First-principles data

r²SCAN gives ordered CoGa0.5Al0.5 in No. 225 (remark: without LO-TO splitting) a highest-frequency Γ mode without LO–TO splitting of 348 cm⁻¹. HSE06 predicts that FeV3(PO4)6 in No. 146 has a magnitude of the largest Fe magnetic moment within atomic spheres of 4.13 μ_B. r²SCAN predicts that NbCoIrGa in No. 216 has a ΔE_hull of 0.0 meV per atom, a crystal binding energy relative to isolated atoms of 5.78 eV per atom, a crystallographic density Dx of 11.93 g/cm³ and a DFT+SOC formation energy of -0.499 eV per atom. r²SCAN predicts that the (001) surface of Pb4Zr3TiO12 in I4mm (remark: may be polar) has a γ_surf of 2.0 J m⁻². r²SCAN gives YIrGe in No. 129 an electric field gradient (EFG) Vzz at yttrium nuclei of -4.45 ×10²¹ V/m², an yttrium electric field gradient (EFG) asymmetry parameter of 0.00, an electric field gradient (EFG) Vzz at germanium nuclei of -3.73 ×10²¹ V/m², a germanium electric field gradient (EFG) asymmetry parameter of 0.00, a magnitude of e²qQ/h at the Ge site of 17.7 MHz and a max. NQR freq. (Ge) of 2.94 MHz. r2SCAN+U predicts that 2H-silver ferrite in No. 194 has an average second-order on-site IFC of Ag atoms of 135 N/m, an average second-order on-site IFC of Fe atoms of 226 N/m and an average second-order on-site IFC of O atoms of 190 N/m. r2SCAN+rVV10 gives RbGdZnS3 in Cmcm a ΔE_hull of 10 meV per atom, a crystal binding energy relative to isolated atoms of 4.41 eV per atom and a crystallographic density Dx of 4.37 g/cm³. r2SCAN + SOC gives SrCuSeF in No. 129 an intrinsic thermopower at 900 K of -599 μV K⁻¹. TASK predicts that yttrium niobate in No. 13 has a calculated smallest valence-to-conduction band gap at the same k-point of 4.625 eV. Experimentally, YNbO4 (C2/c) has an optical gap of 4.3 eV (luminescence excitation spectrum). r2SCAN+rVV10 predicts that KAg2PS4 in I-42m has an enthalpy of formation of -0.6 eV per atom. r2SCAN+rVV10 gives hexagonal VB2 (10-12)/monoclinic TaSe3 (001) a separation work of 1.84 J m⁻², a minimum distance across the interface d_min of 2.10 Å and a Φ(film) − Φ(substrate) of -1.73 eV. RPBE predicts that the (103) facet of PaRu2Ge2 in No. 139 has a RPBE ΔE_ads(*N) of -0.62 eV. HSE12s gives HfTaPt10 in No. 12 a cell volume per atom of 16 A^3/atom. PBEsol+U, on the structure from r2SCAN+rVV10, of the electrons alone, at long wavelengths gives SrPa2B2O8 in No. 166 a refractive index (RI) of 2.336 and a birefringence Δn of 0.080. MS0 predicts that Co2VGeSi2 in No. 123 (remark: doubtful: it includes the strain energy of another functional's geometry) has an enthalpy of formation of -0.2 eV per atom. r2SCAN+U shifted to the HSE06 gap gives NASICON-type Na4Fe2(PO4)3 an ε∞ of 7.78, a refractive index at 589 nm of 1.66, an optical birefringence (λ → ∞) of 2.483, a birefringence value (Δn) at λ = 589 nm of 0.266 and a photon energy hν at the 1 per micron onset of direct absorption of 0.41 eV. HSE06 predicts that Ba3Ag3InTe6 in Cmc21 has a calculated Eg of 1.3 eV. r²SCAN gives ordered In0.5Ga0.5Bi in No. 156 an enthalpy of formation of 0.0 eV per atom. r²SCAN predicts that Nb5Sn in No. 65 has a mean Bader effective charge QB of Nb of 0.18 e and a mean Bader effective charge QB of Sn of -0.89 e. PBEsol predicts that La2InTe in No. 63 has a B0 of 56 GPa. r2SCAN+rVV10 predicts that ReO2Cl3 in No. 58 (remark: without LO-TO splitting) has a highest-frequency Γ mode without LO–TO splitting of 1035 cm⁻¹. r²SCAN predicts that CaAu3Ge in No. 129 has an electric field gradient (EFG) Vzz at calcium nuclei of 0.95 ×10²¹ V/m², a calcium electric field gradient (EFG) asymmetry parameter of 0.00, a magnitude of e²qQ/h at the Ca site of 0.933 MHz, a max. NQR freq. (Ca) of 0.200 MHz, an electric field gradient (EFG) Vzz at germanium nuclei of 1.68 ×10²¹ V/m² and a germanium electric field gradient (EFG) asymmetry parameter of 0.00. r2SCAN+rVV10 gives Cmcm BaPdS2(110) on F-43m CdSe(110) a separation work of 0.54 J m⁻², a minimum distance across the interface d_min of 2.60 Å and an interface dipole of -1.84 eV. r²SCAN predicts that Ba2Mg16Ag in No. 160 has a cell volume per atom of 26 A^3/atom.